First-principles data

1. Zn8S5Te3 (No. 156), Hg substituting for Zn (site 6 of 8), 1-in-32 replacement: SCAN+rVV10 theoretical largest energy gap near the Fermi level 0.383 eV, theoretical highest occupied to lowest unoccupied eigenvalue gap 0.383 eV
2. cadmium mercury sulfide (Cd3HgS4) (No. 6), Ga substituting for Hg, 1-in-4 replacement: hybrid DFT (HSE06) theoretical largest energy gap near the Fermi level 1.653 eV, theoretical highest occupied to lowest unoccupied eigenvalue gap 0.000 eV
3. Be2Si2PAs3 (C2), Ge substituting for As (site 2 of 2), 1 in 24: hybrid DFT (HSE06) theoretical largest energy gap near the Fermi level 1.257 eV, theoretical highest occupied to lowest unoccupied eigenvalue gap 0.000 eV
4. Sr3Ga2As4 (C2/c): DD-RSH-CAM theoretical largest energy gap near the Fermi level 1.423 eV, theoretical highest occupied to lowest unoccupied eigenvalue gap 1.423 eV
5. indium rhodium fluoride (InRhF6) (No. 12), neutral In-on-Rh antisite defect, supercell of 32 atoms: HSE06+D3(BJ) theoretical largest energy gap near the Fermi level 4.200 eV, theoretical highest occupied to lowest unoccupied eigenvalue gap 4.200 eV
6. MgNbOsGa (F-43m): DD-RSH-CAM theoretical largest energy gap near the Fermi level 0.727 eV, theoretical highest occupied to lowest unoccupied eigenvalue gap 0.727 eV
7. CaCdC2O6 (No. 148), Ag substituting for Ca, 1-in-4 replacement: DFT (r2SCAN) theoretical largest energy gap near the Fermi level 3.499 eV, theoretical highest occupied to lowest unoccupied eigenvalue gap 0.000 eV
8. titanium tin sulfide (TiSn3S8) (No. 156): r2SCAN+rVV10 theoretical largest energy gap near the Fermi level 0.808 eV, theoretical highest occupied to lowest unoccupied eigenvalue gap 0.808 eV
9. Li3ScB2O6 (No. 14), Al substituting for B, 1-in-8 replacement: DFT (PBEsol) (remark: doubtful: the cell isn't fully relaxed) theoretical largest energy gap near the Fermi level 4.814 eV, theoretical highest occupied to lowest unoccupied eigenvalue gap 4.814 eV
10. cadmium tin oxide (CdSnO2) (No. 6), neutral O monovacancy (site 6 of 6), supercell of 24 atoms: DFT (r2SCAN) theoretical largest energy gap near the Fermi level 0.474 eV, theoretical highest occupied to lowest unoccupied eigenvalue gap 0.474 eV
11. barium lanthanum ruthenium oxide (Ba2LaRuO6) (No. 148), Nb substituting for Ba, 1-in-8 replacement: DFT (r2SCAN) (remark: not the ground state) theoretical largest energy gap near the Fermi level 0.431 eV, theoretical highest occupied to lowest unoccupied eigenvalue gap 0.244 eV
12. Si2S3Se (No. 8), Cl substituting for S (site 2 of 3), 1-in-24 replacement: PBE0 theoretical largest energy gap near the Fermi level 2.622 eV, theoretical highest occupied to lowest unoccupied eigenvalue gap 1.671 eV, cell spin magnetic moment 1 μ_B, largest atomic spin magnetic moment 0.148 μ_B